Calculated properties

* monoclinic Li3PTeSe3 in Cm, -0.75% isotropic strain within the (100) plane: r²SCAN lowest Γ-point phonon frequency excluding acoustic modes (imaginary reported as negative) 47.67 cm⁻¹, ⟨ε_∞⟩ 5.240, zero-frequency electronic refractive index (directional average) 2.289
* amorphous B69H21N10 at 1.824 g/cm³: r2SCAN+rVV10 (remark: a learned potential made the glass; the alloy has partly unmixed; this method failed its lab check; its conductivities tend to be low) κ_AF at room temperature 0.931 W/m·K, thermal diffusivity coefficient at room temperature 0.435 mm²/s
* melt-quenched amorphous Al0.25Si0.125O0.625, Al-site La: HSE (remark: this method missed its lab check; a learned potential made the glass; HSE06 spreads holes too much in silica) σ of the vertical level E − E_V over sites, q = +1 → 0 0.53 eV
* orthorhombic ordered Sc0.6In0.4N in Immm: GGA-PBEsol incompressibility 197 GPa